Crystal, Symmetry, Method, Remark, Result
D019 Mn₃Sn, -, PBEsol, -, unit cell volume 106.0 Å³; number of formula units Z 2; volume per atom 13.24 Å³
tetragonal CaGePd₃, P4mm, r2SCAN+D3(BJ)-ATM, -, volume of the unit cell (5 atoms) 91.63 Å³
tetragonal AsGa₂Sb, P4/nmm, PBEsol, -, unit cell volume 168.0 Å³; number of formula units Z 2
monoclinic Ge₃SSe₃Sn, Pm, rVV10, -, cell volume (8 atoms) 201.9 Å³
rhombohedral Lu₄S, R3̄m, optB88-vdW, doubtful: the cell isn't fully relaxed, "volume of the unit cell (hexagonal axes, Z = 3) 382.4 Å³; volume per atom 25.49 Å³"
hexagonal GeHfIr, P6̄2m, r²SCAN, -, volume of the conventional unit cell (Z = 3) 152.7 Å³
orthorhombic Mo₃Nb₂O₁₄, Imm2, r2SCAN+rVV10, -, cell volume (Z = 2) 503.1 Å³
monoclinic titanium orthosilicate (TiSiO₄), P2, PBEsol, -, volume of the unit cell 286.8 Å³; number of atoms in the cell 18
Bi2CoFeO6, R3, PBEsol, -, "unit-cell volume (hexagonal axes, Z = 3) 341.9 Å³"
Zr4Pt2N, Fd-3m, r2SCAN+rVV10, -, unit cell volume 1943 Å³; number of formula units Z 16
cubic As₄GaLi₃Zn₃, P4̄3m, r²SCAN, -, cell volume V 200.5 Å³; number of atoms in the cell 11; volume per atom 18.23 Å³
triclinic AlGaIn₂P₂Sb₂, P1, PET-OMat-S (machine-learned potential), -, conventional cell volume 222.3 Å³; number of atoms in the cell 8
monoclinic Cd₂Hg₂S₂SeTe, Cm, PBEsol, -, unit cell volume 451.3 Å³; number of formula units Z 2
PdNiTe4, P2/m, PBEsol, -, cell volume V 137.7 Å³; number of formula units Z 1
tetragonal CaMg₂, I4/mmm, PBEsol, -, cell volume (Z = 2) 164.9 Å³; volume per atom 27.48 Å³
trigonal MoSeTe, P3m1, rev-vdW-DF2, -, volume of the conventional unit cell 274.0 Å³; number of formula units Z 4
C2CuN2Se2, C2/m, HSE06+D3(BJ), -, unit cell volume (14 atoms) 246.2 Å³
orthorhombic GeO₄Sn, Pmn2₁, PET-OMat-S (machine-learned potential), -, unit cell volume 134.0 Å³; number of formula units Z 2; volume per atom 11.17 Å³
cubic NZn₂Zr₄, Fd3̄m, r²SCAN, -, unit cell volume (112 atoms) 1926 Å³; volume per atom 17.20 Å³
Na2LiBiO4, Fmmm, PBEsol, doubtful: it relaxed to a cell whose proportions differ from the given one's by over 8%, conventional cell volume (32 atoms) 410.5 Å³
tetragonal BiCaLi, I4/mmm, PET-OMAD-S (machine-learned potential), -, volume of the unit cell 321.2 Å³; number of atoms in the cell 12; volume per atom 26.77 Å³
trigonal HfSe₂Te₂Ti, P3̄m1, r2SCAN+D3(BJ), -, cell volume 155.1 Å³; number of atoms in the cell 6
tetragonal Au₄O₃, I4₁/amd, PBEsol, -, cell volume (Z = 4) 452.3 Å³; volume per atom 16.15 Å³
Sc3AlGe2Se2, I4/mmm, PBEsol, -, cell volume 317.6 Å³; number of formula units Z 2